First-principles data

Compound  Symmetry  Theory  Result
ordered ZnBr0.5Cl1.5  No. 25  r2SCAN+rVV10  incompressibility 21 GPa
FrLiZnPo2  I-4m2  PET-MAD-S 1.6 (machine-learned potential)  volume 34.8 Å³ per atom
B2Al2PSb2As  C2  HSE06  density 4.463 g cm⁻³; mean nearest-neighbour (NN) spacing 2.209 Å; lattice constant a 7.517 Å; unit-cell parameter b 11.13 Å; unit cell dimension c 5.314 Å; interaxial angle β in the conventional cell 134.6 deg
Al3CTa5  No. 193  r2SCAN  plasma energy ħω_p along a 2.5 eV; ħω_p,c 3.7 eV
BaO7Si2Zr  No. 5  MACE-MPA-0 (machine-learned potential)  lowest optical-branch frequency at the BZ center (negative for an imaginary mode) 52.29 cm^-1
As2HfRh2Zr  No. 115  PBEsol  lowest optical-branch frequency at the BZ center (negative for an imaginary mode) 127.9 cm^-1
Cu4GaNi4  No. 139  r2SCAN  logarithmic volume derivative of the magnetic moment 7.14; bulk modulus 182 GPa
F3NOs  No. 63  r2SCAN+rVV10  volume 11.7 Å³ per atom